First-principles data

Task: estimate the DFT (r2SCAN) result for Ge2SSe (P4/mmm).
Answer: unit cell volume 83.66 Å³ and number of formula units Z 1

Q: What does PET-OMat-S (machine-learned potential) give for ZrSi2O6 (C222)?
A: The unit cell volume is 313.7 Å³ and the number of formula units Z is 2.

Q: What does revPBE give for gamma''-FeN (remark: doubtful)?
A: The unit cell volume (Z = 4) is 77.23 Å³.

Q: What does PET-OMat-S (machine-learned potential) give for YHf2N3 (P-3m1)?
A: The unit cell volume (Z = 1) is 74.94 Å³.